Simulation summary

compound  symmetry  functional  result
CdGaAlSiAs4  P2221  r2SCANh  volume of the unit cell 372.2 Å³; number of formula units Z 2
trigonal SnSi$_{4}$C$_{3}$Ge$_{2}$  P3m1  GGA-PBE  volume of the unit cell (10 atoms) 158.0 Å³
hexagonal CdAuCe  P-62m  r²SCAN  volume of the unit cell (9 atoms) 221.1 Å³
trigonal Ge$_{2}$In$_{2}$S$_{5}$  P-3m1  r2SCAN+rVV10  volume of the unit cell (Z = 1) 197.9 Å³
rhombohedral AuIr$_{2}$Sc$_{4}$  R-3m  LDA  volume of the unit cell (hexagonal axes) 382.1 Å³; number of formula units Z 3; volume per atom 18.20 Å³
BaGeO3  P212121  r²SCAN  volume of the unit cell (Z = 4) 341.4 Å³
Li4MnCo3O8  R-3m  CHGNet 0.3.0 (machine-learned potential)  volume of the unit cell (hexagonal axes, Z = 3) 404.6 Å³
Sn6S5Se  Amm2  GGA-PBEsol  volume of the unit cell (24 atoms) 563.7 Å³; volume per atom 23.49 Å³